| Formula | Symmetry | Case | Theory | Remark | Result |
|---|---|---|---|---|---|
| LiPuO2(PO4) | P-1 | - | r2SCAN | - | effective density of states at the valence band edge at 300 K 9.1e+20 cm⁻³; spacing between the uppermost valence band and the next one of like spin 0.05 eV; energy offset to the valence-band maximum of the other spin channel 0.30 eV |
| YCr2AlO6 | R3 | R3 order with 62% unlike pairs | HSE06 | not the ground state | calculated electronic band gap 4.33 eV |
| La2Ir2Zn | Immm | - | r2SCAN | - | density of states at the Fermi energy including spin-orbit interaction 0.69 per eV per atom; binding energy per atom relative to free atoms (SOC included) 5.10 eV per atom |
| Li2SrSnSe4 | I-42m | - | HSE06 | - | calculated electronic band gap 2.62 eV |
| CsCuIF | P3m1 | - | r2SCAN + spin-orbit coupling | - | hole-band spin splitting 0.00 meV; CB spin splitting 0.00 meV; spin-splitting parameter α of the conduction band 0.07 eV Å |
| Sr2Au2PAs | P-6m2 | - | PBEsol | - | Voigt–Reuss–Hill shear modulus 39.58 GPa; E_VRH 99.46 GPa; elastic tensor component C11 161.4 GPa; elastic tensor component C12 65.78 GPa; elastic tensor component C13 30.02 GPa; elastic tensor component C33 84.36 GPa |
| Ag2GeBr4 | Fdd2 | - | r2SCAN+rVV10 | - | average QTAIM atomic volume of Ag 20.1 Å^3; average QTAIM atomic volume of Ge 17.6 Å^3; average QTAIM atomic volume of Br 32.4 Å^3 |
| CaYMgZn | F-43m | - | r2SCAN | - | Ca 3d partial density of states at the Fermi level per eV per Ca atom 0.58; Y 4d partial density of states at the Fermi level per eV per Y atom 1.33; Zn 3d partial density of states at the Fermi level per eV per Zn atom 0.010 |
| Nb12MoO33 | P1 | - | r2SCAN | - | energy above hull (E_hull) 0.0 meV atom⁻¹; cohesive energy of the solid 6.67 eV per atom; theoretical density 4.53 g/cm3 |
| Rb2NaYH6 | Fm-3m | (100) surface | r2SCAN | - | surface energy 0.28 J/m^2 |
| BaBPO5(10-10) | P3_221 | outermost layer half a plane of O, subsurface half a plane of O and BaP, from the bulk band edges | HSE06 | - | CBM depth below vacuum 0.49 eV |
| Mg2Fe3RhO8 | R-3m | - | r2SCAN+U | - | B0 178 GPa |
| Cs5PuO6 | C2/m | - | r2SCAN | - | C44 10.9 GPa; C55 20.5 GPa; C66 13.5 GPa; C15 8.3 GPa; C25 -4.2 GPa; C35 2.5 GPa |
| CsNbN2 | Fd-3m | - | r2SCAN | - | ΔHf -1.01 eV per atom |
| Ti2Si | P4/nmm | - | rSCAN | doubtful: it includes the strain energy of another functional's geometry | energy relative to the P-62m phase 62.27 meV atom⁻¹ |
| SnPtSSe3 | Cm | sheet, 2 layers | HSE06+D3 | doubtful | CBM depth below vacuum 4.83 eV |
| ordered Mg0.25Cd0.75S | P-43m | Li substitutional on Cd | r2SCAN+rVV10 with HSE06 band edges | - | no-phonon line energy for electron trapping by the defect in charge state 0 2.17 eV; Franck–Condon shift for electron capture at charge 0 0.75 eV; average vibrational quantum for electron capture by a centre of charge 0 23 meV; lower bound on the electron–phonon coupling strength (Huang–Rhys S) for electron capture at defect charge 0 31.9; classical electron capture barrier ΔEb (initial charge 0) 0.68 eV; peak photon energy emitted if electron capture by the 0 charge state is radiative 1.42 eV |
| Na4CeO4 | C2/m | - | r2SCAN | - | ΔHf -2.22 eV per atom |
| monoclinic Ba2BiTaO6(001) | - | outermost layer half a plane of Bi, subsurface O, from the bulk band edges | HSE06 | - | CBM depth below vacuum 0.18 eV |
| R-3m CuRhO2(10-14) on Fm-3m Mg2Si(110) | - | - | r2SCAN+rVV10 with HSE06 band edges | - | valence band lineup (CuRhO2 measured from Mg2Si) -0.684 eV; conduction band lineup (CuRhO2 measured from Mg2Si) 1.07 eV |
| YMg3Co8 | R3m | - | r2SCAN | - | volume 13.9 Å^3/atom |
| ordered Ba1.5Sr0.5N2Cl | P1 | - | PET-OMat-S (machine-learned potential) | - | lowest optical-branch frequency at the BZ center (negative for an imaginary mode) 64.40 cm⁻¹ |
| Bi2MnSe4 | C2/m | at 300 K | r2SCAN+rVV10 | - | lattice thermal conductivity κL 1.0 W m-1 K-1; lattice thermal conductivity κ_pure of isotopically pure material 1.0 W m-1 K-1; phonon thermal conductivity κph in grains of size 100 nm 0.87 W m-1 K-1; lattice thermal diffusivity 0.68 mm²/s; constant-volume volumetric heat capacity ρc_v 1.53 MJ/(m³ K); heat-capacity-weighted mean anharmonic linewidth relative to frequency (%) 4.0 |
| TiVRh6 | P4/mmm | - | r2SCAN | - | hyperbolic bandwidth 0.00 eV; mean ε2 over 800–2500 nm (interband only, no Drude term) 55 |
| In4Sn3O12 | P1 | vacancy on the In sublattice, site 1a at 0 0 0, in the growth that favours it most | r2SCAN with HSE06 band edges | - | E_f(q = +2, EF = E_VBM) 2.25 eV; E_f(q = +1, EF = E_VBM) 3.39 eV; E_f(q = 0, EF = E_VBM) 5.09 eV; E_f(q = -3, EF = E_VBM) 10.97 eV |
| Rb2ZnPt2O6 | C2/m | - | r2SCAN | - | magnitude of e²qQ/h at the Zn site 15.1 MHz; highest Zn NQR frequency 4.51 MHz |
| BaAg2ZrS4 | I222 | - | HSE06 + spin-orbit coupling | - | undoped electrical conductivity over relaxation time at 900 K 0.00028 ×10¹⁸ per Ω m s |
| Sr2NiN2 | I4/mmm | at 600 K | r2SCAN | - | κL,a 4.2 W m-1 K-1; lattice contribution to the b-axis thermal conductivity 4.2 W m-1 K-1; κ_lat (c axis) 4.7 W m-1 K-1 |
| ZnO | - | F substitutional on O adjacent to an In substitutional on Zn | HSE06 | - | μ_spin(q = +2) 0 μ_B; μ_spin(q = 0) 0 μ_B |
| Mn5Fe3Co4Si4 | P-43m | - | PET-OMat-S (machine-learned potential) | - | volume 11.0 Å^3/atom |
| PaCoP | P-3m1 | - | r2SCAN | - | mean ε2 over 800–2500 nm (interband only, no Drude term) 25 |
| TiCrMo2C2N2 | P3m1 | 1 + 1 superlattice | r2SCAN-L | - | near-Fermi-level density of states (DOS, window half-width ≈ 0.4 eV) 0.375 states/eV per atom; degree of spin polarisation around EF -7.21 %; largest single-site spin moment (m_max) 0.515 μ_B |